Compound, Space group, Functional, "Cell volume (hexagonal axes, Z = 3) [Å³]"
rhombohedral InBAsSb, No. 160, PBE, 285.7